Computed values

r2SCAN gives the 119Sn Mössbauer resonance in ZnMnSnO4 in P4_122 a Sn IS vs. CaSnO3 or SnO2 of 0.24 mm/s, an electric quadrupole splitting at the tin nucleus of -0.22 mm/s, a main component Vzz of the EFG tensor at Sn of 2.67 ×10²¹ V/m² and an EFG asymmetry parameter η at the Sn site of 0.02.
PBEsol predicts that a (010)-oriented surface of Ag2GeTe3 in Cmc2_1 (7.6 Å film) has a surface electron affinity (EA) of 4.4 eV.
r2SCAN+rVV10 predicts that RbAuCl4 in C2/c has an incompressibility of 16 GPa.
r2SCAN+rVV10 predicts that BaRhAs in P2_13 has a reflectivity (450 nm) of 49 %, a reflectivity (550 nm) of 49 %, a reflectivity (633 nm) of 49 % and a reflectivity (650 nm) of 48 %.
r2SCAN gives MnPd6In5 in Cmmm a maximum ρλ over the transport axes of 11.6 ×10⁻¹⁶ Ω m² and a spin polarization P of the electric current of 18 %.
r2SCAN with spin–orbit coupling predicts that BaSr(CN2)I2 in Cm has a r2SCAN gap with SOC of 4.03 eV.
HSE06 gives a defect pair of a silicon-for-zirconium substitution and a zirconium monovacancy (Si_Zr–V_Zr) in monoclinic zirconia (remark: the host may rearrange around Si_Zr–v_Zr(0); the host may rearrange around v_Zr(0); v_Zr can rearrange into a lower defect) a binding energy of the complex (> 0 is attractive) for Fermi level at the host's own trapped hole's level of 0.28 eV and a binding energy of the complex (> 0 is attractive) for neutral pair from neutral constituents of 0.86 eV.
r2SCAN gives a defect pair of an aluminum-for-silicon substitution and a nitrogen monovacancy (Al_Si–V_N) in sinoite (disilicon dinitride oxide) (remark: Al_Si–v_N can rearrange into a lower defect) a (0/−) charge transition level above the VBM of 3.46 eV and a (−/2−) charge transition level above the VBM of 4.16 eV.
AMSET (on r2SCAN's bands) predicts that Cu5In2Ga3S10 in I-4 (light: 638, lifetime: 1, gap: HSE06, bands: semilocal) has an electron mobility in the cell of 695.7 cm²/Vs and a hole drift mobility in the PV cell of 37.5 cm²/Vs.
r2SCAN gives VRh2Ir8 in C2/m an average QTAIM atomic volume of V of 8.3 Å^3, an average QTAIM atomic volume of Rh of 13.1 Å^3 and an average QTAIM atomic volume of Ir of 14.9 Å^3.
r2SCAN gives Ba3SrMg4 in P4/mmm (+3% uniaxial strain along [001]) an a of 4.312 Å, a cell parameter along the c axis of 17.49 Å, a density of 3.047 g/cm^3, a ⟨dNN⟩ of 3.729 Å, a shortest Ba–neighbor distance in the first coordination shell of 3.783 Å and a maximum first-shell bond length around barium of 4.507 Å.
LDA gives a neutral Bi vacancy (site 2 of 3) in La4Zn3Bi8 in Fmm2 (30-atom cell) a theoretical HOMO-LUMO gap of 0.000 eV.
PBEsol+DMFT gives HfNbInC in P-3m1 a largest persistent d-electron local moment in the paramagnet of 0.000 Bohr magnetons, a largest instantaneous d-electron local moment of 1.703 Bohr magnetons and a quasiparticle mass enhancement factor m*/mb of 1.050.
r2SCAN gives La2Pt2O7 in Fd-3m a cV(298 K) of 0.275 kJ/(kg K).
HSE06 gives scandium antimonide in P6_3/mmc (at 1 GPa) a theoretical band gap Eg of 0.0 eV.
r2SCAN gives MgNi2Al9 in I4_1/amd an unscreened Drude plasma energy of 3.80 eV, a minimum unscreened plasma energy over polarizations of 3.63 eV, a lowest-energy plasmon of 16.15 eV, a plasmonic quality factor −ε1/ε2 at 633 nm of 0.54, an αs (opaque sample) of 27 % and a T_lum (film thickness 10 nm) of 13 %.
vdW-DF-C09 predicts that a (001)-cut slab of LuSn2 (about 8 Å thick, with Y for the outermost Lu) (remark: doubtful) has an average DOS within approximately ±0.2 eV of the Fermi level of 0.496 states/eV per atom.
r2SCAN gives Tl2Cd2TeO6 in C2/m a main component Vzz of the EFG tensor at Tl of -11.7 ×10²¹ V/m², an EFG asymmetry parameter η at the Tl site of 0.01, a main component Vzz of the EFG tensor at Cd of 8.29 ×10²¹ V/m², an EFG asymmetry parameter η at the Cd site of 0.41, a main component Vzz of the EFG tensor at Te of 3.83 ×10²¹ V/m² and an EFG asymmetry parameter η at the Te site of 0.74.
r2SCAN gives LaBi2TaO7 in Imma a mh* along a of 1.5 mₑ, a hole effective mass along [010] of 2.3 mₑ and an effective hole mass along the crystallographic c axis of 17 mₑ.
r2SCAN predicts that Mg3Pd4Si in I4/mmm has a maximum ρλ over the transport axes of 10.4 ×10⁻¹⁶ Ω m².
r2SCAN predicts that V2Mo2Cr in Cmcm has a single-crystal elastic constant C11 of 295 GPa, a single-crystal elastic constant C12 of 91.4 GPa, a single-crystal elastic constant C13 of 166 GPa, a single-crystal elastic constant C22 of 360 GPa, a single-crystal elastic constant C23 of 103 GPa and a single-crystal elastic constant C33 of 304 GPa.
r2SCAN+rVV10 predicts that C18H9BBrF2N3 in P-1 has a mean Bader effective charge QB of C of 0.16 e, a mean Bader effective charge QB of H of 0.10 e, a mean Bader effective charge QB of B of 2.43 e, a mean Bader effective charge QB of N of -1.45 e, a mean Bader effective charge QB of Br of -0.07 e and a mean Bader effective charge QB of F of -0.86 e.
r2SCAN gives NaAgGa2S4 in I-42m a minimum optical phonon frequency ω_min at the Γ point (imaginary modes negative) of 52.06 cm^-1, a mean electronic dielectric constant ε∞ of 5.135 and a n_avg (long-wavelength limit, mean over directions) of 2.266.
HSE06 predicts that a randomly substituted solid solution of Bi2O2.625S0.375 in P2_1/c (remark: The cell didn't keep the structure that is given, since its atoms moved up to 1.0 Å from their sites, so its values are those of a distorted form) has a theoretical electronic band gap Eg with SOC included of 2.20 eV.